Calculated properties

La8Sb3AsTe4 (R-3m, No. 166) by r²SCAN+rVV10 → unscreened plasma energy of the conduction electrons 3.42 eV, minimum unscreened plasma energy over polarizations 3.30 eV, lowest plasmon excitation energy 1.27 eV, transparency bandwidth above the plasmon resonance 0.25 eV, αs (opaque sample) 62 %, luminous transmittance of a 10 nm thick film 52 %
intermetallic YRh3Cu2 (P6/mmm, No. 191) by r²SCAN → unscreened plasma energy of the conduction electrons 3.79 eV, minimum unscreened plasma energy over polarizations 3.72 eV, lowest plasmon excitation energy 8.83 eV, Q_LSP (−ε′/ε″) at 633 nm 0.53, αs (opaque sample) 31 %, luminous transmittance of a 10 nm thick film 20 %